Ge7Si25 in P1, valence-band holes
functional: HSE06 + spin-orbit coupling
Seebeck coefficient S at room temperature and doping concentration 1e+18 cm⁻³: 475 μV K⁻¹
Seebeck coefficient S at room temperature and doping concentration 1e+19 cm⁻³: 284 μV K⁻¹
Seebeck coefficient S at room temperature and doping concentration 1e+20 cm⁻³: 127 μV K⁻¹
Seebeck coefficient S at room temperature and doping concentration 1e+21 cm⁻³: 32 μV K⁻¹

zinc molybdenum oxide (ZnMoO4) in P-1, valence-band holes
functional: r²SCAN + spin-orbit coupling
remark: The holes are so heavy that they may hop rather than move in bands, which the calculation assumes
Seebeck coefficient S at room temperature and doping concentration 1e+18 cm⁻³: 727 μV K⁻¹
Seebeck coefficient S at room temperature and doping concentration 1e+19 cm⁻³: 528 μV K⁻¹
Seebeck coefficient S at room temperature and doping concentration 1e+20 cm⁻³: 330 μV K⁻¹
Seebeck coefficient S at room temperature and doping concentration 1e+21 cm⁻³: 130 μV K⁻¹

BaSi(AsO4)2 in C2/m, conduction-band electrons
functional: HSE06 + spin-orbit coupling
Seebeck coefficient S at room temperature and doping concentration 1e+18 cm⁻³: -396 μV K⁻¹
Seebeck coefficient S at room temperature and doping concentration 1e+19 cm⁻³: -206 μV K⁻¹
Seebeck coefficient S at room temperature and doping concentration 1e+20 cm⁻³: -65 μV K⁻¹

Ba3SrSb2O9 in P-1, electrons
functional: HSE06 + spin-orbit coupling
Seebeck coefficient S at room temperature and doping concentration 1e+18 cm⁻³: -378 μV K⁻¹
Seebeck coefficient S at room temperature and doping concentration 1e+19 cm⁻³: -190 μV K⁻¹
Seebeck coefficient S at room temperature and doping concentration 1e+20 cm⁻³: -61 μV K⁻¹

ordered AgSn0.5Ge0.5S2 in Pmn2_1, valence-band holes
functional: r²SCAN + spin-orbit coupling
Seebeck coefficient S at room temperature and doping concentration 1e+18 cm⁻³: 598 μV K⁻¹
Seebeck coefficient S at room temperature and doping concentration 1e+19 cm⁻³: 401 μV K⁻¹
Seebeck coefficient S at room temperature and doping concentration 1e+20 cm⁻³: 208 μV K⁻¹
Seebeck coefficient S at room temperature and doping concentration 1e+21 cm⁻³: 51 μV K⁻¹

Ca3CoScO6 in R-3c, conduction-band electrons
functional: r²SCAN+U + spin-orbit coupling
remark: The electrons are so heavy that they may hop rather than move in bands, which the calculation assumes
Seebeck coefficient S at room temperature and doping concentration 1e+18 cm⁻³: -841 μV K⁻¹
Seebeck coefficient S at room temperature and doping concentration 1e+19 cm⁻³: -642 μV K⁻¹
Seebeck coefficient S at room temperature and doping concentration 1e+20 cm⁻³: -444 μV K⁻¹
Seebeck coefficient S at room temperature and doping concentration 1e+21 cm⁻³: -246 μV K⁻¹

BaSrGa4O8 in Imm2, electrons
functional: r²SCAN + spin-orbit coupling
Seebeck coefficient S at room temperature and doping concentration 1e+18 cm⁻³: -366 μV K⁻¹
Seebeck coefficient S at room temperature and doping concentration 1e+19 cm⁻³: -180 μV K⁻¹
Seebeck coefficient S at room temperature and doping concentration 1e+20 cm⁻³: -53 μV K⁻¹

Bi3TaO7 in C222_1, valence-band holes
functional: r²SCAN + spin-orbit coupling
Seebeck coefficient S at room temperature and doping concentration 1e+18 cm⁻³: 699 μV K⁻¹
Seebeck coefficient S at room temperature and doping concentration 1e+19 cm⁻³: 501 μV K⁻¹
Seebeck coefficient S at room temperature and doping concentration 1e+20 cm⁻³: 306 μV K⁻¹
Seebeck coefficient S at room temperature and doping concentration 1e+21 cm⁻³: 125 μV K⁻¹

TaVO5 in P2_1/c, conduction-band electrons
functional: HSE06 hybrid DFT
Seebeck coefficient S at room temperature and doping concentration 1e+18 cm⁻³: -457 μV K⁻¹
Seebeck coefficient S at room temperature and doping concentration 1e+19 cm⁻³: -264 μV K⁻¹
Seebeck coefficient S at room temperature and doping concentration 1e+20 cm⁻³: -110 μV K⁻¹
Seebeck coefficient S at room temperature and doping concentration 1e+21 cm⁻³: -6 μV K⁻¹

BaAg2GeSe3S in P1, conduction-band electrons
functional: r²SCAN + spin-orbit coupling
remark: The undoped crystal's own electrons and holes change the coefficient by 10 μV/K or more up to 10¹⁹ per cm³ at 900 K, and the second set's often at heavier doping and lower temperature too. Those values hang on the gap, and on giving electrons and holes the same relaxation time. r2SCAN usually makes a gap too narrow. HSE06 gives these bands a gap of 1.13 eV
Seebeck coefficient S at room temperature and doping concentration 1e+18 cm⁻³: -417 μV K⁻¹
Seebeck coefficient S at room temperature and doping concentration 1e+19 cm⁻³: -229 μV K⁻¹
Seebeck coefficient S at room temperature and doping concentration 1e+20 cm⁻³: -82 μV K⁻¹
Seebeck coefficient S at room temperature and doping concentration 1e+21 cm⁻³: -36 μV K⁻¹

TiRhAs in F-43m, conduction-band electrons
functional: r²SCAN + spin-orbit coupling
remark: The undoped crystal's own electrons and holes change the coefficient by 10 μV/K or more up to 10¹⁸ per cm³ at 900 K, and the second set's often at heavier doping and lower temperature too. Those values hang on the gap, and on giving electrons and holes the same relaxation time. r2SCAN usually makes a gap too narrow. HSE06 gives these bands a gap of 1.59 eV
Seebeck coefficient S at room temperature and doping concentration 1e+18 cm⁻³: -537 μV K⁻¹
Seebeck coefficient S at room temperature and doping concentration 1e+19 cm⁻³: -340 μV K⁻¹
Seebeck coefficient S at room temperature and doping concentration 1e+20 cm⁻³: -159 μV K⁻¹
Seebeck coefficient S at room temperature and doping concentration 1e+21 cm⁻³: -66 μV K⁻¹

Sb4SiTe7 in P-3m1, holes
functional: r²SCAN + spin-orbit coupling
remark: The undoped crystal's own electrons and holes change the coefficient by 10 μV/K or more up to 10¹⁸ per cm³ at 300 K, up to 10¹⁹ at 600 K and up to 10²⁰ at 900 K, and the second set's often at heavier doping and lower temperature too. Those values hang on the gap, and on giving electrons and holes the same relaxation time. r2SCAN usually makes a gap too narrow. HSE06 gives these bands a gap of 0.08 eV
Seebeck coefficient S at room temperature and doping concentration 1e+18 cm⁻³: 115 μV K⁻¹
Seebeck coefficient S at room temperature and doping concentration 1e+19 cm⁻³: 186 μV K⁻¹
Seebeck coefficient S at room temperature and doping concentration 1e+20 cm⁻³: 119 μV K⁻¹